Computed values

[r2SCAN+rVV10] P6/mmm YCu5(0001) on P63/mmc Cr2AlC(0001), fit 2: work of separation = 3.88 J/m², shortest distance across = 2.35 Å, contact potential = -0.143 eV
[DFT (r2SCAN)] SrLaSi₃ (Cmcm): quadrupole coupling size (La) = 4.86 MHz, highest NQR line (La) = 1.01 MHz
[DFT (r2SCAN)] LaPt (Cmcm): mean Bader charge (La) = 1.51 e, mean Bader charge (Pt) = -1.51 e
[r2SCAN + SOC] Cs₂Cu₂MgBr₆ (C2/m): valence spin splitting = 0.00 meV, valence spin splitting coefficient α = 0.00 eV Å, conduction spin splitting = 0.00 meV, conduction spin splitting coefficient α = 0.00 eV Å
[r2SCAN shifted to the HSE06 gap] SrCuSbS₃ (P2₁/m): refractive index at 589 nm (at 27° from a) = 3.04, refractive index at 589 nm (along b) = 3.24, refractive index at 589 nm (at 40° from c) = 3.27
[r2SCAN+U] MgCoFe₄O₈ (R3m): volume = 10.6 Å³/atom
[HSE06+BSE] PNO2F6 (Cmmm), at 0.5 GPa: binding energy of the lowest direct exciton = 2.943 eV, energy of the lowest bright exciton = 3.857 eV
[harmonic phonons (r2SCAN+U, with PBEsol+U's Born charges)] MgFeO(BO₃) warwickite: lowest optical phonon at Γ (negative if imaginary) by r2SCAN+U = 100 cm⁻¹, highest phonon at Γ without the LO shift by r2SCAN+U = 1416 cm⁻¹, lowest phonon among the waves that double the cell (negative if imaginary) by r2SCAN+U = 62 cm⁻¹, most imaginary phonon (negative, or 0 if there is none) by r2SCAN+U = 0 cm⁻¹, top of the phonon spectrum by r2SCAN+U = 1454 cm⁻¹, mean phonon frequency by r2SCAN+U = 493 cm⁻¹
[DFT (r2SCAN)] Y3CuAu2Cd2In (Amm2): interband ε2 (3 eV) = 11, interband ε2 (5 eV) = 6.9
[DFT (r2SCAN)] Sc₆PtAs₂S₃ (C2/m): mean interband ε2 from 800 to 2500 nm = 23
[hybrid DFT (HSE06)] BaSr₃O₈ (Fmmm), under uniaxial strain of -2% in the [001] direction: lattice constant a = 8.610 Å, lattice constant b = 8.991 Å, lattice constant c = 9.803 Å, density = 4.623 g/cm³, mean distance to the nearest neighbour = 1.839 Å, shortest distance from Sr to its first shell of neighbours = 2.514 Å
[r2SCAN + SOC] K₂Se₃ (Cmc2₁) (remark: The undoped crystal's own electrons and holes change the coefficient by 10 μV/K or more up to 10¹⁹ per cm³ at 900 K, and the second set's often at heavier doping and lower temperature too. Those values, of which some even have their sign reversed, hang on the gap, and on giving electrons and holes the same relaxation time. r2SCAN usually makes a gap too narrow. HSE06 gives these bands a gap of 1.49 eV): undoped conductivity over relaxation time (600 K) = 0.0014 ×10¹⁸ per Ω m s, undoped conductivity over relaxation time (900 K) = 0.052 ×10¹⁸ per Ω m s